Formula & Theory & Shortest interatomic distance across the interface [Å] & Interface dipole potential step ΔV [eV] \\
\hline
Fm-3m Cu(110) on F-43m InAs(110) & r2SCAN+rVV10 & 2.45 & 0.22 \\